Computed values

Calculations on PtCo<sub>2</sub>Rh(100) (I-4m2, tetragonal) (5.5 Å film) with r²SCAN+rVV10 yield a surface formation energy of 2.64 J m-2.